First-principles data

r2SCAN with HSE06's shift predicts that amorphous SiN0.786 (2.440 g/cm3) (remark: a learned potential made the glass; this method failed a lab check: refractive index) has a refractive index n at λ = 633 nm of 2.700.